DFT results

crystal & space group & method & result \\
\hline
tetragonal CaBe$_{2}$N$_{2}$ & I4/mcm & the study of doping limits (r2SCAN, against HSE06's band edges) & p-type pinning energy relative to the VBM 0.62 eV; n-type doping limit (E$_{CBM}$ − E$_{F}$) -0.37 eV \\
vacancy-ordered double perovskite Cs$_{2}$SnCl$_{6}$ & Fm$\bar{3}$m & the study of doping limits (r2SCAN+rVV10, against HSE06's band edges) & p-type pinning energy relative to the VBM 1.27 eV; n-type doping limit (E$_{CBM}$ − E$_{F}$) -0.74 eV; larger of the doping-limit offsets E$_{C}$ − E$_{lim}$(n) and E$_{lim}$(p) − E$_{V}$ 1.27 eV \\